monoclinic K$_2$MgUS$_4$ (potassium magnesium uranium sulfide) (P2/m, No. 10) / r2SCAN+rVV10 shifted to the HSE06 gap / refractive index n (λ → ∞): 2.12 / optical permittivity ε$_{opt}$: 4.51 / 589 nm refractive index: 2.24 / birefringence Δn at long wavelengths: 0.194 / birefringence at 589 nm: 0.322 / direct absorption edge (α = 1 μm⁻¹): 2.63 eV